Computed values

r²SCAN gives Na2MnGeS4 [I-4] an energy separation to the next valence band of the same spin of 0.35 eV.

r²SCAN predicts that KAg2SnF8 [P2/m] has an energy separation to the next valence band of the same spin of 0.20 eV.

r2SCAN+U predicts that CdMoO2(PO4) [P2_1/c] has an energy separation to the next valence band of the same spin of 0.15 eV.

r2SCAN+U gives Ba2FeTaO6 [Fm-3m] an energy separation to the next valence band of the same spin of 0.00 eV.

r²SCAN predicts that Ba2Ru3O10 [C2/m] has an energy separation to the next valence band of the same spin of 0.31 eV.

r2SCAN+U+rVV10 predicts that MnAl2I6Br2 [C2/m] has an energy separation to the next valence band of the same spin of 0.09 eV.

r2SCAN+U predicts that Ba2Co2F11 [P32] has an energy separation to the next valence band of the same spin of 0.00 eV and a ΔE to VB top of opposite spin of 0.15 eV.

r2SCAN+U predicts that Ba2Sr6MnTi7O22 [Cmm2] has an energy separation to the next valence band of the same spin of 0.11 eV.

r²SCAN predicts that CuHgPu2O8 [Pm] has an energy separation to the next valence band of the same spin of 0.15 eV.

r2SCAN+rVV10 gives CeH2I3 [P-1] an energy separation to the next valence band of the same spin of 0.05 eV and a ΔE to VB top of opposite spin of 1.04 eV.

r2SCAN+U predicts that RaCrP2O7 [P-1] has an energy separation to the next valence band of the same spin of 0.01 eV.

r2SCAN+rVV10 gives Rb2BaNp2S7 [I4/mmm] an energy separation to the next valence band of the same spin of 0.44 eV.

r2SCAN+rVV10 gives Tl2CeUS4 [P2/m] an energy separation to the next valence band of the same spin of 0.00 eV.

r²SCAN gives Ba2LaCu2NbO8 [I4/mcm] an energy separation to the next valence band of the same spin of 0.00 eV.

r²SCAN predicts that BaCu3O4 [Cmmm] has an energy separation to the next valence band of the same spin of 0.67 eV.

r2SCAN+rVV10 predicts that K6CoSe4 [P63mc] has an energy separation to the next valence band of the same spin of 0.00 eV.